Simulation summary

## Al(CO3)F (space group P-6, no. 174)
r²SCAN results
net moment per formula unit: 0.00 μB

## BaCe2ThO6 (space group P-3m1, no. 164)
r2SCAN+U results
remark: the magnetic order is undecided
total magnetic moment: 2.0 μB per formula unit